DFT results

AM05 gives TaZrMo<sub>2</sub>P<sub>4</sub> in Amm2, orthorhombic a formation enthalpy of -0.9 eV/atom.
r2SCAN+rVV10 with HSE06 band edges predicts that Fm-3m YSb(100) on I41/amd GdVO4(110) (remark: this method failed a lab check: a barrier's change between two metals on one substrate; 4f levels left out) has an n-type SBH of 0.447 eV and a p-type SBH of 4.01 eV.
r2SCAN+rVV10 predicts that K2MnTe2 in Ibam has a phonon free energy F<sub>ph</sub>(50 K) of 18 meV per atom, a phonon free energy F<sub>ph</sub>(100 K) of 11 meV per atom, a phonon free energy F<sub>ph</sub>(200 K) of -19 meV per atom, a phonon free energy F<sub>ph</sub>(298 K) of -60 meV per atom, a phonon free energy F<sub>ph</sub>(600 K) of -230 meV per atom and a phonon free energy F<sub>ph</sub>(1000 K) of -516 meV per atom.
DFT (r2SCAN) predicts that Cu<sub>4</sub>AuGa<sub>2</sub> in Immm, orthorhombic has a number of electrons in occupied 3d states per Cu atom of 9.7, a band center ε_3d − E<sub>F</sub> of occupied Cu states of -3.21 eV, a number of electrons in occupied 5d states per Au atom of 9.6, a band center ε_5d − E<sub>F</sub> of occupied Au states of -5.01 eV, a number of electrons in occupied 4s states per Ga atom of 1.3 and a band center ε_4s − E<sub>F</sub> of occupied Ga states of -6.77 eV.
DFT (PBEsol) gives LiBa<sub>2</sub>AgAs<sub>2</sub> in P-6m2, hexagonal (remark: without LO-TO splitting) a highest optical phonon frequency at Γ of 347 1/cm.
a learned potential predicts that melt-quenched amorphous Si<sub>0.51</sub>La<sub>0.36</sub>Al<sub>0.13</sub>O<sub>1.255</sub>N<sub>0.334</sub> has a ρ of 4.251 g/cm³, a number density n of 71.574 atoms/nm³ and a mean cation co-ordination number of 5.193.
PBEsol+U predicts that Sr<sub>3</sub>MgIrO<sub>6</sub> in R-3c, rhombohedral (remark: without LO-TO splitting) has a highest optical phonon frequency at Γ of 648 1/cm.
rev-vdW-DF2 predicts that InSeCl in Pmmn, orthorhombic has a cell volume per atom of 26 Å³ per atom.